Simulation summary

DFT-LDA predicts that AlGeP (P3m1) has a harmonic average of the effective mass of holes over crystal directions of 0.153 m_0.

r2SCAN+rVV10 gives cubic KCdF3 (Pm-3m, no. 221) (remark: doubtful) a harmonic average of the effective mass of holes over crystal directions of 1.002 m_0.

r2SCAN meta-GGA predicts that LiScSSe (P3m1, no. 156) has a harmonic average of the effective mass of holes over crystal directions of 0.443 m_0, a Hill-averaged shear modulus G_H of 17.47 GPa, an E_Hill of 47.10 GPa, a c11 of 108.8 GPa and a c12 of 31.60 GPa.

r2SCAN meta-GGA predicts that SrMg2P2O8 (R-3, no. 148) (using the SrMg2As2O8 cell parameters) (remark: doubtful) has a harmonic average of the effective mass of holes over crystal directions of 2.884 m_0.

r2SCAN+D3(BJ) predicts that AsSeF (P21) has a harmonic average of the effective mass of holes over crystal directions of 0.914 m_0, a Hill-averaged shear modulus G_H of 12.89 GPa, an E_Hill of 30.93 GPa and a VRH Poisson's ratio of 0.200.

rVV10 predicts that C10H4N2S2 (P-1, no. 2) has a harmonic average of the effective mass of holes over crystal directions of 1.743 m_0.

r2SCAN+SOC predicts that ordered Cs1.5Rb0.5AuP (Pm, no. 6) has a harmonic average of the effective mass of holes over crystal directions of 0.994 m_0.

HISS predicts that C4H14I2CoN2O6 (P21/c, no. 14) has a harmonic average of the effective mass of holes over crystal directions of 1.720 m_0 and a highest spin moment of any atom of 2.714 Bohr magnetons.

DFT (PBEsol) predicts that Li2CaMgBr4Cl2 (P1, no. 1) has a harmonic average of the effective mass of holes over crystal directions of 1.676 m_0, a Hill-averaged shear modulus G_H of 13.24 GPa, an E_Hill of 34.35 GPa, a maximum zone-centre vibrational frequency of the computational cell of 295.3 cm-1, an excess enthalpy over a mechanical mixture of R3 Li2CaMgCl6 and R3 Li2CaMgBr6 of 4.968 meV atom⁻¹ and a VRH Poisson's ratio of 0.297.

r2SCAN+D3(BJ)-ATM predicts that BaCaScTaO6 (F-43m, no. 216) (remark: doubtful) has a harmonic average of the effective mass of holes over crystal directions of 1.312 m_0.

DFT (PBEsol) gives Na2HgS2 (I4/mmm, no. 139) (remark: doubtful) a harmonic average of the effective mass of holes over crystal directions of 1.125 m_0.

DFT (PBEsol) gives a 2D sheet of ordered In0.75Ga0.25Te a harmonic average of the effective mass of holes over crystal directions of 3.226 m_0.

PBEsol+D3(BJ) predicts that KLi5F6 (C2/m, no. 12) (remark: doubtful) has a harmonic average of the effective mass of holes over crystal directions of 2.563 m_0.

optB88-vdW gives Na4SrP2 (R-3m, no. 166) a harmonic average of the effective mass of holes over crystal directions of 0.681 m_0.

DFT-LDA gives cubic perovskite CsHgF3 (ε_biax = -3.6% in the (111) plane) (remark: doubtful) a harmonic average of the effective mass of holes over crystal directions of 0.733 m_0.

r2SCAN+SOC predicts that Zr3Pt2NiGe3 (P3m1, no. 156) ((11-20)-plane biaxial strain: +1%, cell clamped out of plane) has a harmonic average of the effective mass of holes over crystal directions of 0.459 m_0, an energy relative to the unstrained structure of 4.044 meV atom⁻¹ and an average in-plane normal stress (+ tensile, − compressive) of 3.390 GPa.

r2SCAN+D3(BJ) predicts that C8H10N14O4 (P-1) (-2% biaxial strain in the (001) plane) has a harmonic average of the effective mass of holes over crystal directions of 1.660 m_0, an energy relative to the unstrained structure of 0.840 meV atom⁻¹ and an average in-plane normal stress (+ tensile, − compressive) of -0.732 GPa.

DFT (PBEsol) gives Cs2LiAlCl6 (P-3m1, no. 164) a harmonic average of the effective mass of holes over crystal directions of 2.017 m_0, a Hill-averaged shear modulus G_H of 7.42 GPa, an E_Hill of 18.94 GPa, a c11 of 28.96 GPa and a c12 of 9.55 GPa.

r2SCAN+D4 gives CClN (I4mm) (remark: doubtful) a harmonic average of the effective mass of holes over crystal directions of 1.681 m_0.

TM gives Ca3SeO6 (R-3) a harmonic average of the effective mass of holes over crystal directions of 2.353 m_0.

r2SCAN meta-GGA predicts that TaSbO5 (P4/n, no. 85) has a harmonic average of the effective mass of holes over crystal directions of 2.677 m_0 and a maximum zone-centre vibrational frequency of the computational cell of 913.0 cm-1.

r2SCAN+D3(BJ) gives YCuS2 (P2/m, no. 10) a harmonic average of the effective mass of holes over crystal directions of 0.564 m_0.

r2SCAN meta-GGA predicts that AgCuScAlS4 (I-4, no. 82) has a harmonic average of the effective mass of holes over crystal directions of 1.501 m_0, a maximum zone-centre vibrational frequency of the computational cell of 419.2 cm-1 and an excess enthalpy over a mechanical mixture of I-42m AgCuAl2S4 and I-42m AgCuSc2S4 of -5.880 meV atom⁻¹.

DFT-LDA gives Ta2SbAsO10 (P-4, no. 81) (remark: doubtful) a harmonic average of the effective mass of holes over crystal directions of 2.810 m_0.